{"compound": "Fe3In2S2", "space_group": "No. 166", "method": "DFT-r2SCAN", "bulk modulus [GPa]": 58}
{"compound": "Th4PS3", "space_group": "Pm-3m", "method": "DFT-r2SCAN", "bulk modulus [GPa]": 121}
{"compound": "Ni(SH)Br", "space_group": "Pmn21", "method": "r2SCAN+rVV10", "bulk modulus [GPa]": 58}
{"compound": "Y3N2S", "space_group": "No. 164", "method": "DFT-r2SCAN", "bulk modulus [GPa]": 137}
{"compound": "AgCu2SbS4", "space_group": "No. 31", "method": "DFT-r2SCAN", "bulk modulus [GPa]": 68}
{"compound": "C11H11CdN3O8", "space_group": "No. 2", "method": "r2SCAN+rVV10", "bulk modulus [GPa]": 20}
{"compound": "Zr2PbSi3", "space_group": "No. 59", "method": "DFT-r2SCAN", "bulk modulus [GPa]": 106}
{"compound": "La2Rh3PdGa4", "space_group": "No. 115", "method": "DFT-r2SCAN", "bulk modulus [GPa]": 122}